DFT results

## sigma-phase AlTa₂, r²SCAN-relaxed geometry
RPA results
energy of formation: -0.25 eV/atom
lab value: formation enthalpy -34.2 kJ/mol (298 K, Knudsen effusion mass spectrometry)

## monoclinic BrNbS₃ (space group C2/m, No. 12)
r2SCAN+rVV10 results
energy of formation: -0.85 eV/atom

## Ca4AlSn3 (space group Pmm2)
r2SCAN meta-GGA results
energy of formation: -0.66 eV/atom

## monoclinic AlGa₂In₂P₄Sb (space group Pm, No. 6)
vdW-DF2 results
remark: doubtful: it includes the strain energy of another functional's geometry
energy of formation: -0.26 eV/atom

## triclinic C₁₂H₈Cl₂FeO₄S₈ (space group P1̄, No. 2)
r2SCAN+rVV10 results
energy of formation: -0.25 eV/atom

## Aurivillius-phase Bi₄O₁₈Sr₂Ti₅ (space group Aea2, No. 41)
HSE06 hybrid DFT results
energy of formation: -2.52 eV/atom

## rhombohedral CsI₆NaPb₂ (space group R3, No. 146)
r2SCAN+rVV10 results
energy of formation: -1.05 eV/atom

## trigonal MgO₆Zn₅ (space group P31m, No. 157)
DFT-LDA results
remark: doubtful: it includes the strain energy of another functional's geometry
energy of formation: -1.94 eV/atom